## Y$_2$CoMnO$_6$ (space group #14)
HSE06 hybrid DFT results
electronic contribution to the dielectric constant: 5.41
RI: 2.33
n$_{max}$ − n$_{min}$: 0.061
reflectance in the transparent region below the gap: 0.159
electronic contribution to the polarizability: 15.6 Å³ per formula unit

## Y2SiO4S (space group Pbcm)
HSE06 hybrid DFT results
electronic contribution to the dielectric constant: 4.10
RI: 2.03
n$_{max}$ − n$_{min}$: 0.035
reflectance in the transparent region below the gap: 0.115
electronic contribution to the polarizability: 13.6 Å³ per formula unit

## Ba$_2$LaSbO$_6$ (space group #225)
HSE06 hybrid DFT results
electronic contribution to the dielectric constant: 3.82
RI: 1.96
n$_{max}$ − n$_{min}$: 0.000
reflectance in the transparent region below the gap: 0.105
electronic contribution to the polarizability: 18.8 Å³ per formula unit

## YHfF$_7$ (space group #4)
r2SCAN0 results
electronic contribution to the dielectric constant: 2.07
lowest zone-center optical phonon frequency: 37 cm⁻¹
maximum phonon frequency ω$_{max}$ at Γ (with NAC): 660 cm⁻¹

## AuTeI (space group P21/c)
r2SCAN and r2SCAN+rVV10 results
electronic contribution to the dielectric constant: 11.6
phonon contribution to the static permittivity: 3.71
RI: 3.41
n$_{max}$ − n$_{min}$: 1.212
reflectance in the transparent region below the gap: 0.298
electronic contribution to the polarizability: 18.3 Å³ per formula unit

## LaCuF$_6$ (space group #148)
HSE06 hybrid DFT results
electronic contribution to the dielectric constant: 2.68
RI: 1.64
n$_{max}$ − n$_{min}$: 0.044
reflectance in the transparent region below the gap: 0.058
electronic contribution to the polarizability: 9.89 Å³ per formula unit

## ZnTiTeO$_6$ (space group #163)
HSE06 hybrid DFT results
electronic contribution to the dielectric constant: 4.33
RI: 2.08
n$_{max}$ − n$_{min}$: 0.290
reflectance in the transparent region below the gap: 0.123
electronic contribution to the polarizability: 12.6 Å³ per formula unit

## Cs3SbS3 (space group P213)
r2SCAN and r2SCAN+rVV10 results
electronic contribution to the dielectric constant: 3.58
phonon contribution to the static permittivity: 4.88
RI: 1.89
n$_{max}$ − n$_{min}$: 0.000
reflectance in the transparent region below the gap: 0.095
electronic contribution to the polarizability: 29.4 Å³ per formula unit

## EuAl2S4 (space group Cccm)
r2SCAN and HSE06 results
electronic contribution to the dielectric constant: 4.49
phonon contribution to the static permittivity: 3.72
RI: 2.12
n$_{max}$ − n$_{min}$: 0.072
reflectance in the transparent region below the gap: 0.129
electronic contribution to the polarizability: 20.8 Å³ per formula unit

## C16H12MnN2O4 (space group P-1)
r2SCAN+rVV10 and HSE06 results
electronic contribution to the dielectric constant: 3.18
phonon contribution to the static permittivity: 1.16
RI: 1.78
n$_{max}$ − n$_{min}$: 0.483
reflectance in the transparent region below the gap: 0.079
electronic contribution to the polarizability: 32.9 Å³ per formula unit

## LiCuO2 (space group C2/m)
HSE06 hybrid DFT results
electronic contribution to the dielectric constant: 5.49
RI: 2.34
n$_{max}$ − n$_{min}$: 1.291
reflectance in the transparent region below the gap: 0.161
electronic contribution to the polarizability: 5.32 Å³ per formula unit

## PbReO4Cl (space group Pmn21)
HSE06 hybrid DFT results
electronic contribution to the dielectric constant: 3.95
RI: 1.99
n$_{max}$ − n$_{min}$: 0.077
reflectance in the transparent region below the gap: 0.109
electronic contribution to the polarizability: 14.4 Å³ per formula unit